| compound | space group | case | functional | isomer shift δ at the Gd site referred to a source embedded in SmPd$_{3}$ [mm/s] | quadrupolar coupling constant at the Gd nucleus [mm/s] | principal EFG component V$_{zz}$ at the Gd site [×10²¹ V/m²] | Gd quadrupolar asymmetry parameter η$_{Q}$ |
|---|---|---|---|---|---|---|---|
| cubic GdNiSb | - | 155Gd Mössbauer spectrum | DFT-r2SCAN | 0.42 | -0.01 | -0.021 | 0.00 |
| C$_{12}$H$_{34}$Gd$_{2}$N$_{2}$O$_{26}$P$_{4}$ | P$\bar{1}$, no. 2 | 155Gd Mössbauer spectrum | r2SCAN+rVV10 | 0.58 | 4.74 | 10.8 | 0.45 |
| Gd$_{2}$Ti$_{2}$O$_{5}$Te$_{2}$ | I4/mmm, no. 139 | 155Gd Mössbauer spectrum | r2SCAN+rVV10 | 0.56 | 3.61 | 8.21 | 0.00 |
| Gd$_{2}$YNi$_{3}$Al$_{3}$ | Amm2, no. 38 | 155Gd Mössbauer spectrum | DFT-r2SCAN | 0.20 | 4.40 | 10.0 | 0.62 |
| GdCmZr$_{2}$O$_{7}$ | Imma, no. 74 | 155Gd Mössbauer spectrum | DFT-r2SCAN | 0.63 | -9.85 | -22.4 | 0.05 |
| CaGd$_{2}$S$_{2}$F$_{4}$ | I4/mmm, no. 139 | 155Gd Mössbauer spectrum | DFT-r2SCAN | 0.61 | 1.72 | 3.90 | 0.01 |